Calculated properties

Q: What does DFT (LDA) give for orthorhombic MnP in Pnma (remark: other calculations of this phase find no net moment)?
A: The total magnetic moment is 1.25 μB per formula unit.

Task: estimate the DFT (r2SCAN) result for LiNi2H3 in Immm.
Answer: total magnetic moment 0.00 μB per formula unit

Q: What does DFT (r2SCAN) give for Y4ScSi3 in P-31m?
A: The total magnetic moment is 0.00 μB per formula unit.

Task: estimate the r2SCAN+rVV10 result for Cs2ZrI6 in P-3m1.
Answer: total magnetic moment 0.00 μB per formula unit

Task: estimate the r2SCAN+rVV10 result for Hf2NbSe6 in C2/m.
Answer: total magnetic moment 0.00 μB per formula unit

Task: estimate the r2SCAN+rVV10 result for Sb4SeS5 in Pmn2_1.
Answer: total magnetic moment 0.00 μB per formula unit

Q: What does r2SCAN+D4 give for cubic pyrochlore Cd2Re2O7 (remark: in its own antiferromagnetic order)?
A: The total magnetic moment is 0.00 μB per formula unit.

Task: estimate the DFT (PBEsol) result for AgCrO2 in C2/m.
Answer: total magnetic moment 0.00 μB per formula unit

Q: What does DFT (LDA) give for OsTlI6 in R-3m?
A: The total magnetic moment is 0.00 μB per formula unit.

Q: What does DFT (r2SCAN) give for Sr6Mg23In in Fm-3m?
A: The total magnetic moment is 1.42 μB per formula unit.

Task: estimate the optB86b-vdW result for CrFeAlSb in P2_1 (remark: another spin order may be lower).
Answer: total magnetic moment 3.92 μB per formula unit

Q: What does r2SCAN+rVV10 give for Cs2PbMgBr6 in Fm-3m?
A: The total magnetic moment is 0.00 μB per formula unit.

Task: estimate the r2SCAN+rVV10 result for LiAlAs2O7 in C2.
Answer: total magnetic moment 0.00 μB per formula unit

Task: estimate the r2SCANh result for Be15PtSe16 in C2/m.
Answer: total magnetic moment 0.00 μB per formula unit

Task: estimate the r2SCAN+rVV10 result for Nb2WSe4S2 in R3m.
Answer: total magnetic moment 0.00 μB per formula unit

Task: estimate the DFT (r2SCAN) result for Ag7Al3 in C2/m.
Answer: total magnetic moment 0.00 μB per formula unit

Q: What does r2SCAN+rVV10 give for HgScBr3 in P-3?
A: The total magnetic moment is 0.00 μB per formula unit.

Q: What does DFT (r2SCAN) give for Fe2IrGa in F-43m?
A: The total magnetic moment is 5.78 μB per formula unit.

Q: What does DFT (LDA) give for CoRh2Zn in P4/mmm?
A: The total magnetic moment is 2.42 μB per formula unit.

Task: estimate the DFT (r2SCAN) result for Tl4NiF7 in F-43m (remark: another spin order may be lower).
Answer: total magnetic moment 1.00 μB per formula unit

Task: estimate the DFT (r2SCAN) result for WB6 in Pmmm.
Answer: total magnetic moment 0.00 μB per formula unit

Q: What does r2SCAN+U give for Mn3VO8 in Cmc2_1?
A: The total magnetic moment is 0.00 μB per formula unit.

Task: estimate the DFT (r2SCAN) result for NbMnNi4 in C2/m.
Answer: total magnetic moment 0.00 μB per formula unit

Q: What does DFT (r2SCAN) give for Mo2RuAl4B2 in I-4m2?
A: The total magnetic moment is 0.00 μB per formula unit.